## KCdAs (P4/nmm)
LAK results
unit-cell volume: 171.3 Å³
number of atoms in the cell: 6

## Ru5Cu3 (P-6m2)
DFT-PBEsol results
unit-cell volume (8 atoms): 102.5 Å³

## LaNiRuP2 (I-4m2)
DFT-r2SCAN results
unit-cell volume (Z = 2): 171.2 Å³

## VTe3 (P2_1/m)
optPBE-vdW results
unit-cell volume (8 atoms): 223.5 Å³

## BaNiF6 (barium hexafluoronickelate(IV)) (R-3m)
r2SCAN+U results
unit-cell volume (hexagonal axes, Z = 3): 323.3 Å³

## Ba2SrH6 (P-62m)
DFT-r2SCAN results
unit-cell volume (9 atoms): 152.2 Å³

## 4H-tin disulfide
PBE+D3(BJ) results
unit-cell volume: 135.4 Å³
number of atoms in the cell: 6
volume per atom: 22.57 Å³

## Nb4MoGa (P4/mcc)
DFT-HSE06 results
unit-cell volume (12 atoms): 211.6 Å³

## V5Pd (Cmmm)
MEAM (force field) results
remark: doubtful: it relaxed to a cell whose proportions differ from the given one's by over 8%
unit-cell volume (12 atoms): 169.4 Å³

## Ba4Pt2Si (I-42d)
r2SCAN+rVV10 results
unit-cell volume: 916.4 Å³
number of atoms in the cell: 28

## CrTaO4 (I41md)
PBE0 results
unit-cell volume (24 atoms): 259.9 Å³

## BaTiP2 (C2/m)
PET-MAD-S 1.6 (machine-learned potential) results
unit-cell volume: 182.9 Å³
number of atoms in the cell: 8
volume per atom: 22.87 Å³